{"compound": "tetragonal ZrO2", "method": "SevenNet-l3i5+D3(BJ) (machine-learned potential)", "conventional cell volume [Å³]": 68.89, "number of formula units Z": 2}